Computed values

PbNaCsF6 [P312, #149]
functional: r²SCAN shifted to the HSE06 gap
optical absorption edge at 1 μm⁻¹ (direct transitions only): 5.91 eV
calculated absorption edge offset above E_g: 0.15 eV
optical absorption edge at 10 μm⁻¹ (direct transitions only): 6.26 eV
direct-transition absorption coefficient α(589 nm): 0.00 per μm
ideal solar cell efficiency for a 0.5 μm thick absorber with direct absorption only: 0.0 %

tetradymite-type Sb2Te2Se [R-3m, #166], V_Se
functional: HSE
transition level ε(2+/1+) measured from the VBM: 0.35 eV
transition level ε(2+/1+) measured down from the CBM: 0.00 eV
transition level ε(1+/0) measured from the VBM: 0.35 eV
donor ionization energy (1+/0): 0.00 eV

IrSbS4 [C2/m, #12]
functional: r²SCAN + spin-orbit coupling
remark: The undoped crystal's own electrons and holes change the coefficient by 10 μV/K or more up to 10¹⁸ per cm³ at 900 K, and the second set's often at heavier doping and lower temperature too. Those values hang on the gap, and on giving electrons and holes the same relaxation time. r2SCAN usually makes a gap too narrow. HSE06 gives these bands a gap of 1.78 eV
intrinsic electron or hole concentration at 600 K: 2.6e+15 cm^-3
intrinsic electron or hole concentration at 900 K: 3e+17 cm^-3

Hf2Mn4Al3C3 [C2/c]
functional: r²SCAN
DOS at the Fermi level: 0.39 per eV per atom

CaMgNb2O6 [P42/nmc]
functional: r²SCAN
ρ: 4.96 g/cc
signed distance to the hull of all other phases (positive above): 129 meV/atom
energy of cohesion: 6.27 eV/atom
N(E_F): 0.30 per eV per atom

BaAg2VSeS3 [P1]
functional: r²SCAN
heat of formation: -1.04 eV/atom

PtRhLa3 [P2_1/m, #11]
functional: r²SCAN
λ_dip (reflectance): 470 nm
reflectance at the local minimum of the reflection spectrum: 44 %

C15H26Br2N2Zn [P1, #1]
functional: r²SCAN+rVV10
modulus of elasticity in shear: 5.7 GPa
elastic modulus (E): 14.9 GPa
negative ratio of transverse to axial strain: 0.30
ρ: 1.88 g/cc
bulk modulus: 12.3 GPa
universal elastic anisotropy index: 2.5

Hf6RhIn2 [P-62m]
functional: vdW-DF-C09
density of states within about 0.2 eV of the Fermi energy: 1.115 states/eV per atom

AcF2I [P-3m1, #164], ε = -2.4% along [1-100], all other strain components zero
functional: r²SCAN+rVV10
calculated smallest direct gap: 4.733 eV

YCrWO6 [P-31c]
functional: r²SCAN+U
magnetic transition temperature (MFA): 9.7 K
paramagnetic Curie–Weiss temperature: 9.7 K

AlAgPdHf [F-43m, #216]
functional: r²SCAN
softest optical mode frequency at q = 0 (negative if unstable): 99.59 cm⁻¹